Simulation summary

- Hf2ZrGeO8 (space group I-42m): DFT-r2SCAN conduction-band Fröhlich electron–phonon coupling constant 4.90, electron-polaron binding energy Eb 358 meV, dimensionless Fröhlich hole–phonon coupling constant 3.89, stabilisation energy of the hole polaron 278 meV, mean energy of the longitudinal polar phonons 67 meV
- TaNbNiP (space group P2_1/m): DFT-r2SCAN (remark: metallic, and in good metals electrons carry most of the heat) Pugh's ratio B/G 1.90, longitudinal sound velocity 6.19 km/s, transverse sound velocity 3.44 km/s, average sound velocity 3.83 km/s, Debye temperature TD 470 K, minimum lattice thermal conductivity κ_min 1.2 W m-1 K-1
- Y2Pt4AlSi3 (space group P-4m2): DFT-r2SCAN density of states at the Fermi level with spin-orbit coupling 0.47 per eV per atom, E_coh (SOC) 5.82 eV/atom
- sodium hexanitrorhodate(III) (space group R-3m): DFT-r2SCAN ΔE_hull 65 meV/atom, atomization energy per atom 4.01 eV/atom, ρ_calc 2.77 g cm⁻³
- cesium hexabromobismuthate(III) (space group P4_2/m): r²SCAN shifted to the HSE06 gap+SOC long-wavelength limit of the optical refractive index n∞ 1.96, high-frequency dielectric constant 3.82, real part of the complex refractive index at 589 nm 2.06, double refraction at long wavelengths 0.012, birefringence value (Δn) at λ = 589 nm 0.012, Abbe coefficient 11
- Li2Ta3N5 (space group C2/m): DFT-r2SCAN (remark: metallic, and in good metals electrons carry most of the heat) Pugh's ratio B/G 1.44, longitudinal sound velocity 6.77 km/s, transverse sound velocity 4.06 km/s, average sound velocity 4.50 km/s, Debye temperature TD 623 K, minimum lattice thermal conductivity κ_min 1.8 W m-1 K-1
- IrPSe (space group Pca2_1): DFT-r2SCAN (remark: signs depend on the cell's orientation) piezoelectric modulus d15 0.5 pC/N, piezoelectric modulus d24 -0.9 pC/N, piezoelectric modulus d31 0.3 pC/N, piezoelectric modulus d32 -0.7 pC/N, piezoelectric modulus d33 0.2 pC/N
- AgNiF3 (space group Pnma): r²SCAN+U C44 29.5 GPa, C55 19.0 GPa, C66 29.7 GPa